[LDA] SnTiSr2O6 in P4/mmm, No. 123: unit cell volume = 122.9 Å³, number of atoms in the cell = 10
[r²SCAN+D4] Ge3AsP2 in C2/m, No. 12: cell volume = 537.6 Å³, number of atoms in the cell = 24
[HSE03] Hf3GeSn2 in P3m1, No. 156: cell volume V = 150.4 Å³, number of formula units Z = 1
[r²SCAN] Mn3MoN4 in I-42m: unit cell volume = 196.5 Å³, number of atoms in the cell = 16
[r²SCAN] Co4MnHf in F-43m, No. 216: cell volume = 307.9 Å³, number of atoms in the cell = 24
[PET-MAD-S 1.6 (machine-learned potential)] Rb4I3BrF4 in Amm2, No. 38: volume of the conventional unit cell (24 atoms) = 705.5 Å³, volume per atom = 29.39 Å³
[r²SCANh] Ta12Lu4O35S in Cm, No. 8: volume of the conventional unit cell = 1272 Å³, number of atoms in the cell = 104
[r²SCAN+U] monoclinic MoZnO4: volume of the conventional unit cell = 130.8 Å³, number of formula units Z = 2